In3Bi3S8 (space group R-3m) was studied in v2-sregTM, where its electronic density of states near the Fermi level (within about 0.4 eV) equals 0.238 states/eV per atom.
The point defect Pd_Y^× in YPdBC (space group P4/nmm) (32-atom cell) was studied in DFT (PBEsol), where its electronic density of states near the Fermi level (within about 0.4 eV) equals 0.245 states/eV per atom.
Pt13Ag3 (space group Amm2) was studied in HISS, where its electronic density of states near the Fermi level (within about 0.4 eV) equals 0.768 states/eV per atom.
Within HSE06 hybrid DFT, Co substituting for Si (next to 3 Ge and 1 Sn) in Si2GeSn (space group R-3m) (1 in 16) is found to have an electronic density of states near the Fermi level (within about 0.4 eV) of 0.113 states/eV per atom.